First-principles data

compound & space group & theory & result \\
\hline
KLiWCl6 & Pmmm & r²SCAN+U & density ρ 2.92 g/cm³; E$_{hull}$ (compound itself excluded from the hull) 137 meV per atom \\
K$_{2}$RhGaH$_{6}$ & Fm$\bar{3}$m & r²SCAN & density ρ 3.48 g/cm³; E$_{hull}$ (compound itself excluded from the hull) 115 meV per atom; atomization energy per atom 2.64 eV atom⁻¹ \\
K$_{3}$Sc(O$_{2}$)$_{3}$ & P6$_{3}$/m & r²SCAN & density ρ 2.41 g/cm³; atomization energy per atom 3.94 eV atom⁻¹ \\
V$_{3}$Re$_{2}$Os$_{2}$Al & R$\bar{3}$m & r²SCAN & density ρ 14.17 g/cm³; E$_{hull}$ (compound itself excluded from the hull) 15 meV per atom; atomization energy per atom 6.61 eV atom⁻¹; total DOS at the Fermi energy 0.28 per eV per atom \\
Zn$_{4}$N$_{2}$ICl & Pmn2$_{1}$ & r²SCAN+rVV10 & density ρ 5.14 g/cm³; E$_{hull}$ (compound itself excluded from the hull) 6 meV per atom; atomization energy per atom 2.90 eV atom⁻¹ \\
Li$_{3}$ScIr$_{2}$Sb$_{2}$ & I$\bar{4}$2d & r²SCAN & density ρ 8.99 g/cm³; atomization energy per atom 4.18 eV atom⁻¹; total DOS at the Fermi energy 0.36 per eV per atom \\
PtSBr & C2/m & r²SCAN+rVV10 & density ρ 7.31 g/cm³; E$_{hull}$ (compound itself excluded from the hull) 86 meV per atom; atomization energy per atom 3.89 eV atom⁻¹ \\
TlNiCl$_{3}$ & Pm$\bar{3}$m & r²SCAN+U+rVV10 & density ρ 5.53 g/cm³ \\